r2SCAN run on AuBaGe [P2_13] finished: elastic constant C11 = 75.3 GPa, elastic constant C12 = 47.0 GPa, elastic constant C44 = 25.8 GPa
r2SCAN run on B2Cr3Ni [Fmm2] finished: elastic constant C44 = 144 GPa, elastic constant C55 = 204 GPa, elastic constant C66 = 179 GPa